According to r2SCAN, Rh$_{2}$CuPb [Fm$\bar{3}$m] has a lowest zone-centre optic mode frequency (negative when imaginary) of 148.4 1/cm.
According to r2SCAN, Yb$_{3}$Pt$_{2}$Ga$_{9}$ [Immm] has a second-order elastic constant C$_{11}$ of 170 GPa, a second-order elastic constant C$_{12}$ of 64.3 GPa, a second-order elastic constant C$_{13}$ of 58.1 GPa, a second-order elastic constant C$_{22}$ of 128 GPa, a second-order elastic constant C$_{23}$ of 55.9 GPa and a second-order elastic constant C$_{33}$ of 172 GPa.